DFT results

Within AMSET without the carriers' screening of phonons (r2SCAN's bands fitted to HSE06's, with spin-orbit coupling), Rh2Se4Zn (Fd-3m, no. 227) (temperature: 600, bands: hse06, carriers: electrons, doping: 19) is found to have a mobility of electrons at 600 K by AMSET of 260 cm²/(V s), a mobility of electrons at 600 K by AMSET along the second-best axis of 260 cm²/(V s), a share of polar phonons in the pure crystal's scattering of electrons at 600 K of 86 %, a rate at which polar phonons scatter electrons in the pure crystal at 600 K of 12.3 per ps, a mobility with 10¹⁹ electrons per cm³ at 600 K by AMSET of 158 cm²/(V s) and a conductivity with 10¹⁹ electrons per cm³ at 600 K by AMSET of 253 S/cm.

Within AMSET without the carriers' screening of phonons (r2SCAN's bands fitted to HSE06's, with spin-orbit coupling), STeZn2 (I-42d, no. 122) (temperature: 600, bands: hse06, carriers: electrons, doping: 19) is found to have a mobility of electrons at 600 K by AMSET of 143 cm²/(V s), a mobility of electrons at 600 K by AMSET along the second-best axis of 138 cm²/(V s), a share of polar phonons in the pure crystal's scattering of electrons at 600 K of 95 %, a rate at which polar phonons scatter electrons in the pure crystal at 600 K of 68.0 per ps, a mobility with 10¹⁹ electrons per cm³ at 600 K by AMSET of 104 cm²/(V s) and a conductivity with 10¹⁹ electrons per cm³ at 600 K by AMSET of 166 S/cm.